## titanium molybdenum aluminum carbide Ti3MoAl2C2 (P3m1)
GGA-PBEsol results
lowest optical phonon at the zone centre (negative if imaginary): 94.46 cm⁻¹

## GeSi5C5Sn (P3m1), +1.6% (0001) biaxial strain
GGA-PBEsol results
lowest optical phonon at the zone centre (negative if imaginary): 70.58 cm⁻¹

## Pb4Zn2Se3Te3 (Cm), in the Pb4Cd2Se3Te3 lattice
GGA-PBEsol results
lowest optical phonon at the zone centre (negative if imaginary): -26.11 cm⁻¹

## TiMoGeC3 (P3m1), (0001)-plane biaxial strain: +1.6%, cell clamped out of plane
r²SCAN results
lowest optical phonon at the zone centre (negative if imaginary): 65.25 cm⁻¹

## intermetallic Ti2WZn (Fm-3m)
PET-OMat-S (machine-learned potential) results
lowest optical phonon at the zone centre (negative if imaginary): 147.2 cm⁻¹

## indium aluminum gallium selenide In2AlGaSe4 (I-42m)
HISS results
lowest optical phonon at the zone centre (negative if imaginary): 40.12 cm⁻¹

## RbBeSb (P-6m2)
HSE06 results
lowest optical phonon at the zone centre (negative if imaginary): 68.33 cm⁻¹

## intermetallic Mg4RuZn3 (P4/mmm)
PET-OMat-S (machine-learned potential) results
lowest optical phonon at the zone centre (negative if imaginary): 71.68 cm⁻¹

## Ag2SnGeBr6 (R3), -1.5% uniaxial strain along [0001]
PET-MAD-S 1.6+D3(BJ) (machine-learned potential) results
lowest optical phonon at the zone centre (negative if imaginary): 23.33 cm⁻¹

## BaCaSb2N2 (P-4m2)
PET-MAD-S 1.6 (machine-learned potential) results
lowest optical phonon at the zone centre (negative if imaginary): -57.05 cm⁻¹

## alumina (P6_3/mmc), pressure: 8 GPa
r²SCAN results
lowest optical phonon at the zone centre (negative if imaginary): 157.0 cm⁻¹
mean lattice thermal conductivity at 300 K: 23.26 W/(m K)
lattice thermal conductivity across the c axis at 300 K: 22.89 W/(m K)
lattice thermal conductivity along the c axis at 300 K: 23.98 W/(m K)
mean lattice thermal conductivity at 300 K with a single isotope of each element: 23.28 W/(m K)
lab value: Al2O3 (corundum, R-3c) at ambient pressure: thermal conductivity 0.3 W/(cm K) (in the basal plane, 298 K); Al2O3 (phase not stated) at ambient pressure: thermal conductivity 40 W/(m K) (273.2 K, typical value); Al2O3 (sapphire, R-3c) at ambient pressure: thermal conductivity 40 W/(m K) (single crystal, along c, 298 K)

## rubidium sodium bromide Rb2Na3Br5 (C2/m)
GGA-PBEsol results
lowest optical phonon at the zone centre (negative if imaginary): 41.99 cm⁻¹